At the r2SCAN+rVV10 level, AgBaS2 (P4/mmm) shows an interband ε2 (3 eV) of 1.3 and an interband ε2 (5 eV) of 3.2.
At the r²SCAN level, PtPd5Hf2 (Pbam) shows an interband ε2 (3 eV) of 30 and an interband ε2 (5 eV) of 8.9.
According to r²SCAN, Pt2PdCa6 (Immm) has an interband ε2 (3 eV) of 3.5 and an interband ε2 (5 eV) of 3.4.
At the r²SCAN level, GaCo2La (R-3m) shows an interband ε2 (0.5 eV) of 64, an interband ε2 (0.75 eV) of 37, an interband ε2 (1 eV) of 26, an interband ε2 (1.25 eV) of 23, an interband ε2 (1.5 eV) of 24 and an interband ε2 (2 eV) of 18.
At the r²SCAN level, Au8Ag3Cu2 (P2/m) shows an interband ε2 (3 eV) of 6.8 and an interband ε2 (5 eV) of 4.6.
According to r²SCAN, CdPd2Yb2 (P4/mbm) has an interband ε2 (0.5 eV) of 120, an interband ε2 (0.75 eV) of 63, an interband ε2 (1 eV) of 39, an interband ε2 (1.25 eV) of 27, an interband ε2 (1.5 eV) of 20 and an interband ε2 (2 eV) of 16.
At the r²SCAN level, Ca7Rh20B14 (Fmmm) shows an interband ε2 (3 eV) of 11 and an interband ε2 (5 eV) of 7.2.
According to r²SCAN, Ga2ZnAgLa (I-4m2) has an interband ε2 (0.5 eV) of 31, an interband ε2 (0.75 eV) of 26, an interband ε2 (1 eV) of 22, an interband ε2 (1.25 eV) of 18, an interband ε2 (1.5 eV) of 16 and an interband ε2 (2 eV) of 17.
At the r²SCAN level, PtGd2 (Pnma) shows an interband ε2 (3 eV) of 8.0 and an interband ε2 (5 eV) of 9.3.
At the r²SCAN level, Sn3PdCa3Ge2 (P-62m) shows an interband ε2 (3 eV) of 12 and an interband ε2 (5 eV) of 7.3.
At the r²SCAN level, SrAg2Au10 (Fmmm) shows an interband ε2 (3 eV) of 7.4 and an interband ε2 (5 eV) of 4.9.
At the r²SCAN level, La3Mg2Pd3 (P63/mcm) shows an interband ε2 (3 eV) of 10 and an interband ε2 (5 eV) of 6.2.
At the r2SCAN+rVV10 level, Sr2AgAu3Sb4 (P-4m2) shows an interband ε2 (3 eV) of 14 and an interband ε2 (5 eV) of 6.2.
According to r²SCAN, ZnIrCa (Imma) has an interband ε2 (3 eV) of 8.7 and an interband ε2 (5 eV) of 5.4.
At the r²SCAN level, Cu3Ba (Pmmn) shows an interband ε2 (3 eV) of 7.6 and an interband ε2 (5 eV) of 4.0.
According to r²SCAN, NiLaAs (I4_1md) has an interband ε2 (3 eV) of 8.2 and an interband ε2 (5 eV) of 8.6.
According to r²SCAN, Ga4Ir5Sr2 (Fmmm) has an interband ε2 (0.5 eV) of 83, an interband ε2 (0.75 eV) of 55, an interband ε2 (1 eV) of 44, an interband ε2 (1.25 eV) of 28, an interband ε2 (1.5 eV) of 20 and an interband ε2 (2 eV) of 12.
At the r²SCAN level, Ti2HfN3 (Immm) shows an interband ε2 (0.5 eV) of 25, an interband ε2 (0.75 eV) of 46, an interband ε2 (1 eV) of 14, an interband ε2 (1.25 eV) of 7.2, an interband ε2 (1.5 eV) of 4.1 and an interband ε2 (2 eV) of 2.1.
At the r²SCAN level, CaLaMg2Au4 (R-3m) shows an interband ε2 (0.5 eV) of 82, an interband ε2 (0.75 eV) of 30, an interband ε2 (1 eV) of 19, an interband ε2 (1.25 eV) of 21, an interband ε2 (1.5 eV) of 16 and an interband ε2 (2 eV) of 10.
At the r²SCAN level, ThNi2P2 (Pnma) shows an interband ε2 (0.5 eV) of 67, an interband ε2 (0.75 eV) of 33, an interband ε2 (1 eV) of 27, an interband ε2 (1.25 eV) of 23, an interband ε2 (1.5 eV) of 20 and an interband ε2 (2 eV) of 13.
At the r²SCAN level, WV2B6 (P6/mmm) shows an interband ε2 (0.5 eV) of 41, an interband ε2 (0.75 eV) of 57, an interband ε2 (1 eV) of 61, an interband ε2 (1.25 eV) of 40, an interband ε2 (1.5 eV) of 34 and an interband ε2 (2 eV) of 16.
At the r²SCAN level, AlW3 (Cmmm) shows an interband ε2 (0.5 eV) of 34, an interband ε2 (0.75 eV) of 36, an interband ε2 (1 eV) of 26, an interband ε2 (1.25 eV) of 25, an interband ε2 (1.5 eV) of 25 and an interband ε2 (2 eV) of 30.
At the r²SCAN level, Ga5Mg4 (C2/m) shows an interband ε2 (0.5 eV) of 106, an interband ε2 (0.75 eV) of 69, an interband ε2 (1 eV) of 55, an interband ε2 (1.25 eV) of 52, an interband ε2 (1.5 eV) of 52 and an interband ε2 (2 eV) of 39.
According to r²SCAN, Pt14TiMg (P4/mmm) has an interband ε2 (0.5 eV) of 146, an interband ε2 (0.75 eV) of 83, an interband ε2 (1 eV) of 51, an interband ε2 (1.25 eV) of 41, an interband ε2 (1.5 eV) of 48 and an interband ε2 (2 eV) of 34.
According to r²SCAN, Sn3Ir4ScSr2 (P-4m2) has an interband ε2 (0.5 eV) of 49, an interband ε2 (0.75 eV) of 29, an interband ε2 (1 eV) of 27, an interband ε2 (1.25 eV) of 24, an interband ε2 (1.5 eV) of 18 and an interband ε2 (2 eV) of 15.
At the r²SCAN level, Pd4B (C2/c) shows an interband ε2 (3 eV) of 9.5 and an interband ε2 (5 eV) of 5.8.
According to r2SCAN+rVV10, Sc5ZrSb6 (C2/m) has an interband ε2 (3 eV) of 14 and an interband ε2 (5 eV) of 7.5.
At the r²SCAN level, SnCu2Pd5 (I4/mmm) shows an interband ε2 (0.5 eV) of 66, an interband ε2 (0.75 eV) of 66, an interband ε2 (1 eV) of 56, an interband ε2 (1.25 eV) of 36, an interband ε2 (1.5 eV) of 28 and an interband ε2 (2 eV) of 17.
According to r²SCAN, PtScCa (P4/nmm) has an interband ε2 (0.5 eV) of 42, an interband ε2 (0.75 eV) of 28, an interband ε2 (1 eV) of 17, an interband ε2 (1.25 eV) of 17, an interband ε2 (1.5 eV) of 23 and an interband ε2 (2 eV) of 14.
According to r²SCAN, MgPt3Ga2 (P6/mmm) has an interband ε2 (3 eV) of 9.9 and an interband ε2 (5 eV) of 4.5.
According to r²SCAN, ZnAg6Mg5 (Immm) has an interband ε2 (3 eV) of 5.2 and an interband ε2 (5 eV) of 2.3.
According to r²SCAN, BiNi4La2As3 (P-4m2) has an interband ε2 (3 eV) of 11 and an interband ε2 (5 eV) of 7.6.